Computed values

Ag3Ti2 (I4/mmm) | HSEsol | volume of the conventional unit cell (10 atoms) 167.4 Å³
ordered GaP0.5As0.5 (P3m1) | DFT-PBEsol | volume of the unit cell (4 atoms) 87.10 Å³
MnCoBe2 (Fm-3m) | DFT-r2SCAN | conventional cell volume (16 atoms) 149.1 Å³ | volume per atom 9.320 Å³
NbN (I41md) | PET-OMAD-S (machine-learned potential) | unit cell volume 85.43 Å³ | number of formula units Z 4